{"formula": "SnCrF7", "sg": "Imma", "xc": "r²SCAN", "total magnetic moment [μB/formula unit]": 0.00}
{"formula": "PtFe", "sg": "R-3m", "xc": "r²SCAN", "total spin moment [μB per formula unit]": 3.41}
{"formula": "Ag3P16I3", "sg": "Pmn21", "xc": "r²SCAN", "net magnetic moment [μB/formula unit]": 0.00}
{"formula": "Co2HfAl", "sg": "Fm-3m", "xc": "r²SCAN", "magnetic moment [μB per formula unit]": 0.00}